DFT results

Y2AlSi2 (Immm, orthorhombic) by DFT-r2SCAN → calculated energy gap 0.0 eV
GdCoH3 (Cmcm, orthorhombic) by DFT-HSE06 → calculated energy gap 0.3 eV
Cs2Pb2ICl5 (Amm2, orthorhombic) by DFT-HSE06 → calculated energy gap 2.8 eV
CsKRb2Mg4Bi4 (I4mm, tetragonal) by DFT-r2SCAN → calculated energy gap 0.9 eV
NaLiCaMo6Se8 (P1, triclinic) by DFT-HSE06 → calculated energy gap 1.8 eV
AlVO3 (Pnma, orthorhombic) by DFT-HSE06 → calculated energy gap 3.2 eV
Zr2CuGe (P4/mmm, tetragonal) by DFT-r2SCAN → calculated energy gap 0.0 eV
tetragonal thallous fluoride (P4/nmm, tetragonal) by DFT-HSE06 → calculated energy gap 3.1 eV
Cs3MgInSn3 (Pmn21, orthorhombic) by DFT-r2SCAN → calculated energy gap 0.6 eV
Ba3Bi2TeO9 (P-3c1, trigonal), structure from r2SCAN relaxation by DD-r2SCANH with spin-orbit coupling → calculated energy gap 2.9 eV
Ba2GeTe4 (P21/m, monoclinic) by DD-r2SCANH → calculated energy gap 1.5 eV
SnPt3S8 (C2/m, monoclinic), (100)-plane biaxial strain: -1.2% by DFT-HSE06 → calculated energy gap 1.6 eV